First-principles data

Within r2SCAN+rVV10, glassy C-B (35 at.% B, balance C, ρ = 3.013 g/cm³) (remark: a learned potential made the glass) is found to have an elastic modulus (E) of 585.907 GPa, a mean coordination number (MCN) of 4.218, a mean bond length of 1.597 Å, an E_form of 0.505 eV per atom and a P of 17.842 GPa.
Within r2SCAN+rVV10, amorphous B45N40H10C5 at 2.497 g/cm³ (remark: a learned potential made the glass) is found to have an elastic modulus (E) of 276 GPa, a mean coordination number (MCN) of 3.35, a mean bond length of 1.504 Å, an E_form of -0.711 eV per atom and a P of 2.4 GPa.